First-principles data

r2SCAN meta-GGA run on Zr₂Cu₆Be₁₁ in R3m finished: magnetic moment = 0.00 μB/formula unit
r2SCAN+rVV10 run on AgPtSe₂ in C2/m finished: magnetic moment = 0.00 μB per formula unit
r2SCAN+rVV10 run on AuSiAs in Cc finished: magnetic moment = 0.00 μB/formula unit
r2SCAN meta-GGA run on Li2ReRu2Rh3 in P3m1 (remark: the magnetic order is undecided) finished: magnetic moment = 0.49 μB/formula unit
r2SCAN meta-GGA run on Fe₈Co₈Ga₅Te₄ in P4/mmm (remark: the magnetic order is undecided) finished: total magnetic moment per formula unit = 0.00 μB
DFT-LDA run on WO3 in R3c finished: total magnetic moment per formula unit = 0.00 μB
DFT (PBEsol) run on NaFeO2 in Pna21 (remark: in its own antiferromagnetic order) finished: total spin moment per formula unit = 0.00 μB
r2SCAN meta-GGA run on Pt₂SbTe₃ in P3̄m1 finished: net moment per formula unit = 0.00 μB
r2SCAN meta-GGA run on Ni₄Pd₃Cu in P4/mmm (remark: the magnetic order is undecided) finished: net magnetisation = 3.8 μB per formula unit
r2SCAN meta-GGA run on Sr₃MgRu₂O₉ in P2₁/c finished: magnetic moment = 0.00 μB per formula unit
r2SCAN+rVV10 run on MgZn₄Se₅ in P3m1 finished: magnetic moment = 0.00 μB/formula unit
DFT (PBEsol) run on Hf₂Ti₂CrN₅ in I4mm (remark: another spin order may be lower) finished: total magnetic moment per formula unit = 2.29 μB
r2SCAN meta-GGA run on Ba4Sc2Co2O9 in Fmmm finished: total spin moment = 0.00 μB per formula unit
DFT (PBEsol) run on IrCo in R-3m (remark: not the ground state) finished: total magnetic moment = 1.73 μB/formula unit
r2SCAN meta-GGA run on LaUS₃ in Pnma finished: magnetic moment = 0.00 μB/formula unit
r2SCAN+rVV10 run on Sn₃O₂ in C2 finished: magnetic moment = 0.00 μB per formula unit